Simulation summary

Task: estimate the a learned potential result for amorphous (SiO2)0.53(MgO)0.47.
Answer: mass density ρ_m 2.586 g cm⁻³, number of atoms per unit volume 77.568 atoms/nm³ and mean cation co-ordination number 4.363

Task: estimate the a learned potential result for amorphous Si0.51Sr0.23Sc0.2Ti0.06O1.34N0.22.
Answer: mass density ρ_m 3.301 g cm⁻³, number of atoms per unit volume 71.831 atoms/nm³ and mean cation co-ordination number 5.117

Q: What does DFT (r2SCAN) give for trigonal V3Mo3Al2C4 (P-3m1)?
A: The D_calc is 6.437 g cm⁻³, the mean distance to the closest neighbouring atom is 2.177 Å, the a-axis lattice constant is 2.975 Å, the c-axis lattice parameter is 18.27 Å and the avg. 1NN shell distance (V site) is 2.057 Å.

Task: estimate the DFT (r2SCAN) result for orthorhombic Sc6Ir2B (Immm).
Answer: D_calc 6.60 g cm⁻³, ΔE vs. competing phases 79 meV/atom, E_coh 5.65 eV atom⁻¹ and DOS at the Fermi level 0.50 per eV per atom

Task: estimate the DFT (r2SCAN) result for Tl2Pd3(P2O7)2 (Imma).
Answer: D_calc 5.05 g cm⁻³

Task: estimate the DFT (r2SCAN) result for monoclinic Pb2TmSbO6 (C2/c).
Answer: D_calc 9.41 g cm⁻³ and ΔE vs. competing phases 18 meV/atom

Task: estimate the DFT (r2SCAN) result for amorphous Co69Zr16B15 (remark: a learned potential made the glass).
Answer: material density 8.019 g cm⁻³ and E_form -0.083 eV atom⁻¹

Q: What does DFT (r2SCAN) give for tetragonal ScSn2 (I41/amd)?
A: The D_calc is 6.63 g cm⁻³, the ΔE vs. competing phases is -10 meV/atom, the E_coh is 3.96 eV atom⁻¹ and the DOS at the Fermi level is 0.48 per eV per atom.